DFT results

Crystal & Symmetry & Case & Method & Remark & Result \\
\hline
ZnBeO₂ & I4̄2d & temperature: 300, grain: 20, mass of: Zn, mass: 24.3 & Boltzmann equation in r2SCAN, with Zn's mass set to 24.3 & - & direction-averaged κ_L (20 nm grains, 300 K, r²SCAN phonon BTE, one element's mass changed) 10.52 W/(m K) \\
Ca₆P₂NCl₃ & C2/m & - & r2SCAN shifted to the HSE06 gap & - & calculated absorption threshold measured from the band-gap energy 0.30 eV; direct-transition absorption onset at α = 10 × 10⁴ cm⁻¹ 3.11 eV; α_direct at λ = 589 nm 0.00 per μm; η_max of an ideal 0.5 μm thick solar cell (direct transitions only) 6.5 % \\
amorphous B₂O₃–GeO₂–SiO₂ (38.9 mol% B₂O₃, 52.8 mol% GeO₂, 8.3 mol% SiO₂) & - & - & r2SCAN+rVV10 & a learned potential made the glass & density 2.697 g/cm^3; elastic modulus 32.456 GPa; average number of nearest neighbors per cation 3.454; average bond length 1.555 angstrom; energy of formation -2.197 eV atom⁻¹ \\
Ca₂Ir₂Ga₃Al & Cm & - & r2SCAN & - & R(450 nm) 45 %; R(550 nm) 54 %; R(633 nm) 61 %; R(650 nm) 61 % \\
Fr₂AgCoF₆ & Immm & - & r2SCAN+U & - & electron band mass 42.00 m_e \\
amorphous C₆₀B₄₀ (density 2.356 g/cm³) & - & - & r2SCAN+rVV10 & a learned potential made the glass & elastic modulus 284.625 GPa; ⟨CN⟩ 3.700; average bond length 1.586 angstrom; energy of formation 0.426 eV atom⁻¹; pressure (−Tr(σ)/3) -1.184 GPa \\
FrZnVP6O18 & P1 & - & r2SCAN+U & - & μ_0M 0.058 T \\
trimanganese tellurate (Mn₃TeO₆) & R3̄ & - & r2SCAN+U & - & V_zz at the Mn nucleus -2.60 ×10²¹ V/m²; EFG asymmetry parameter η at the Mn site 0.70; magnitude of C_Q(Mn) 20.7 MHz; max. NQR freq. (Mn) 5.76 MHz \\
Pm-3m RuAl(111) on I41/a BaMoO4(101) & - & - & r2SCAN+rVV10 with HSE06 band edges & this method failed a lab check: a barrier's change between two metals on one substrate & Schottky barrier Φ_n 1.24 eV; Schottky barrier Φ_p 4.29 eV \\
CdTe(001) with a Rh overlayer & - & - & r2SCAN & - & interfacial energy 0.75 J m⁻² \\
Ag2Ga2SeS3 & C2 & Si on Ga's site, in the growth that favours it most & r2SCAN with HSE06 band edges & - & E_f(q = +1, E_F = E_VBM) -0.58 eV; E_f(q = 0, E_F = E_VBM) 1.42 eV; E_f(q = -1, E_F = E_VBM) 3.98 eV \\
UHg₂(112̄0) surface & P6/mmm & d_slab = 5.1 Å & HSE06 & doubtful: it includes the strain energy of another functional's geometry & specific surface energy 0.82 J m⁻² \\
BaCo2B2 & I4/mmm & - & r2SCAN & - & average Bader volume per Ba atom 25.1 Å^3; average Bader volume per Co atom 12.2 Å^3; average Bader volume per B atom 12.5 Å^3 \\
Cs3Mg2HgF9 & P-3m1 & - & HSE06 & - & calculated smallest direct band-gap energy E_g,dir 5.43 eV; calculated E_g^SOC 5.26 eV; calculated E_g^dir (with SOC) 5.33 eV \\
Y₂Ni₂Sn(010) surface & Immm & d_slab = 8.3 Å & r2SCAN & - & specific surface energy 1.28 J m⁻² \\
In5Sn2Bi5 & C2/m & - & r2SCAN+rVV10 & - & compression modulus 46 GPa \\
Sr₃Au₄P₂ & C2/m & - & r2SCAN & - & shortest Au–P bond length 2.48 angstrom; shortest Sr–Au bond length 3.23 angstrom; shortest Sr–P bond length 3.24 angstrom \\
KLi₂P & R3m & - & BLYP & - & lowest q = 0 optical phonon frequency ν_opt (minus sign if imaginary) 63.25 cm^-1 \\
MgRh₂Ge & Fm3̄m & - & r2SCAN & - & volume 13.8 Å³ per atom \\
amorphous W64Si36 & - & - & r2SCAN & a learned potential made the glass; this method failed its lab check & total thermal conductivity at 300 K 4.36 W/(m K); κ_e at 300 K 3.89 W/(m K); vibrational thermal conductivity κ_vib (300 K) 0.48 W/(m K) \\
α-Ga2O3 & R-3c & interstitial Ga, in the growth that favours it most & r2SCAN with HSE06 band edges & further charges may be stable & E_f(q = +3, E_F = E_VBM) -6.45 eV \\
Al₀.₇₅Ga₀.₂₅P/GaP interface, coherently strained to (001)-oriented Al₀.₇₅Ga₀.₂₅P & - & - & HSE06+SOC & - & CBM of the second layer relative to the first layer 0.396 eV; VBM of the first layer relative to the second layer -0.468 eV; calculated band gap E_g of the first layer 2.242 eV; calculated band gap E_g of the second layer 2.169 eV \\
Y₆Rh₂Al₅ZnGe₄ & Amm2 & - & r2SCAN & - & calculated band gap 0.00 eV \\
Ca₃LaRh₈ & R3m & - & r2SCAN & - & absorption cross section per unit volume of a small sphere in water from 400 to 700 nm 17 μm²/μm³; absorption cross section per unit volume of a small sphere in water from 700 to 1350 nm 2.9 μm²/μm³ \\
GaS₂ & P1̄ & T = 600 K & r2SCAN+rVV10 & - & phonon thermal conductivity 2.9 W/(m K); isotope-pure lattice thermal conductivity (LTC) 3.0 W/(m K); lattice thermal conductivity including grain-boundary scattering (100 nm grains) 2.4 W/(m K); lattice thermal diffusivity (D_lat) 1.6 mm²/s; ρc_v 1.81 MJ/(m³ K); mode-heat-capacity-weighted average anharmonic linewidth as a percentage of frequency 4.9 \\
Cs₃Ag₃As₂ & R3̄m & - & r2SCAN+rVV10 & - & energy offset between the first and second valence bands 0.07 eV \\
MnFe₅Pt₆ & Cmmm & - & r2SCAN & - & maximum local spin magnetic moment μ_spin within a sphere 3.96 Bohr magnetons \\
CuMg₂GaSe₄ & I4̄2m & V_Se & DD-RSH-CAM & - & (+2/0) level relative to the valence band maximum 1.42 eV; (+2/0) level's depth below the conduction band minimum 1.63 eV \\
RbAgNpS₃ & Cmcm & - & r2SCAN+rVV10 & - & μ_0M 0.23 T \\
MgHg₄S₅ & I4̄m2 & V_S, 2c position, (x, y, z) = (0, 0.5, 0.25), growth chemical potentials minimizing the defect's E_form & r2SCAN+rVV10 with HSE06 band edges & further charges may be stable & E_f(q = +2, E_F = E_VBM) -0.60 eV; E_f(q = 0, E_F = E_VBM) 0.82 eV \\
α-PbO2-type magnesium difluoride & - & - & r2SCAN & - & average QTAIM charge of Mg 1.80 e; average QTAIM charge of F -0.90 e \\
rhombohedral ZnSnF₆(011̄2) with a tetragonal BaCu₂O₂(100) overlayer & - & - & r2SCAN+rVV10 & - & work of separation per unit area 0.45 J m⁻²; minimum interfacial distance 2.10 angstrom; potential step due to the interface dipole -2.25 eV \\